Calculated properties

MnFe (Cm, no. 8); r2SCAN; volume: 13 Å³/atom
Cd2AsI (I-42d, no. 122); PBEsol; elastic constant C33: 47.33 GPa; elastic constant C44: 14.12 GPa; Poisson's ratio (Hill average): 0.360; longitudinal speed of sound in a polycrystal: 2.962 km/s; transverse speed of sound in a polycrystal: 1.384 km/s; elastic Debye temperature: 144.8 K